Simulation summary

Sb5Se5S2 (C2/m) by r2SCAN+rVV10 → magnetic moment 0.00 μB per formula unit
Ca2Sn2AsP3 (C2) by r2SCAN+rVV10 → magnetic moment 0.00 μB per formula unit
ScCuBaTe3 (Cmcm) by HSEsol → magnetic moment 0.00 μB per formula unit
MnZrMg2N4 (P2/m) by LAK (remark: another spin order may be lower) → magnetic moment 3.00 μB per formula unit
Mg23Sc8La (P4/mmm) by r2SCAN → magnetic moment 0.00 μB per formula unit
Ni8Ga (I4/mmm) by r2SCAN+SOC → magnetic moment 4.12 μB per formula unit
NbTaO4 (I41) by r2SCAN → magnetic moment 0.00 μB per formula unit
Fe2RuBiO6 (R3) by HSE03 (remark: another spin order may be lower) → magnetic moment 1.0 μB per formula unit
MnCsH3 (R-3m) by r2SCAN (remark: the magnetic order is undecided) → magnetic moment 0.00 μB per formula unit
ZnLi2H (R-3m) by r2SCAN → magnetic moment 0.00 μB per formula unit
InLi2Tm (Fm-3m) by PBEsol (remark: another spin order may be lower) → magnetic moment 1.50 μB per formula unit
Ag2HfCl6 (P-31m) by r2SCAN+rVV10 → magnetic moment 0.00 μB per formula unit
ScMnPd2Sb2 (P-4m2) by r2SCAN → magnetic moment 4.28 μB per formula unit
Pd2Co3Fe5 (C2/m) by PBEsol (remark: another spin order may be lower) → magnetic moment 19.14 μB per formula unit
CrInMnSe3 (Cmcm) by r2SCAN → magnetic moment 1.46 μB per formula unit
PbCd7Si8As4P12 (P1) by r2SCANh → magnetic moment 0.00 μB per formula unit
Al4Mn3PdY2 (P-4m2) by HSE12 (remark: another spin order may be lower) → magnetic moment 12.56 μB per formula unit
Cr4Te5Se3 (R3) by PBEsol (remark: another spin order may be lower) → magnetic moment 9.00 μB per formula unit
Mo2SiSe4S2 (P-3m1) by r2SCAN+rVV10 → magnetic moment 0.00 μB per formula unit
Ru6Ti3ScSi2 (Immm) by r2SCAN → magnetic moment 0.00 μB per formula unit
ThSbSe (P4/nmm) by rev-vdW-DF2 → magnetic moment 0.00 μB per formula unit
Pd2GeIrTe2 (Pnma) by r2SCAN → magnetic moment 0.00 μB per formula unit
Hg6Ge3Se11 (P1) by r2SCAN → magnetic moment 0.00 μB per formula unit
Pd2Y3 (R-3) by r2SCAN → magnetic moment 0.00 μB per formula unit
SrGa2Sn3 (Pmn21) by r2SCAN → magnetic moment 0.00 μB per formula unit
SnAlCaN3 (Cc) by HSE06 → magnetic moment 0.00 μB per formula unit
PtFe (R-3m) by PBEsol → magnetic moment 3.15 μB per formula unit
PtCo2Ir (P4/nmm) by r2SCAN (remark: another spin order may be lower) → magnetic moment 4.88 μB per formula unit
Fe2VO8As (Pmmn) by r2SCAN+U → magnetic moment 0.00 μB per formula unit
Cr2P (Pnma) by PBEsol (remark: other calculations of this phase find no net moment) → magnetic moment 0.97 μB per formula unit
C16Co2F24Se8 (P-1) by PBEsol+SOC (remark: another spin order may be lower) → magnetic moment 2.0 μB per formula unit
Bi6Li5 (Immm) by r2SCAN+rVV10 → magnetic moment 0.00 μB per formula unit